DFT (PBEsol) predicts that cubic YW$_{4}$Cu$_{3}$O$_{12}$ (Im$\bar{3}$, no. 204) has a polycrystalline Poisson's ratio ν (Hill average) of 0.414.

DFT (PBEsol) gives cubic Ta$_{3}$Ir (Pm$\bar{3}$n, no. 223) a polycrystalline Poisson's ratio ν (Hill average) of 0.285, a polycrystalline longitudinal elastic wave velocity v$_{l}$ of 4.906 km s⁻¹, a transverse acoustic velocity v$_{T}$ in polycrystalline form of 2.690 km s⁻¹ and an elastic Debye temperature θ$_{D}$ of 349.4 K.

DFT (r2SCAN) predicts that Nb3Rh (Pm-3n) has a polycrystalline Poisson's ratio ν (Hill average) of 0.309, a polycrystalline longitudinal elastic wave velocity v$_{l}$ of 6.040 km s⁻¹, a transverse acoustic velocity v$_{T}$ in polycrystalline form of 3.173 km s⁻¹ and an elastic Debye temperature θ$_{D}$ of 410.6 K.

DFT (r2SCAN) predicts that trigonal Mn$_{3}$Fe$_{2}$Pd (P3m1, no. 156) (lattice fixed to that of Mn$_{3}$Fe$_{2}$Ni) has a polycrystalline Poisson's ratio ν (Hill average) of 0.333, a polycrystalline longitudinal elastic wave velocity v$_{l}$ of 5.599 km s⁻¹, a transverse acoustic velocity v$_{T}$ in polycrystalline form of 2.801 km s⁻¹ and an elastic Debye temperature θ$_{D}$ of 399.3 K.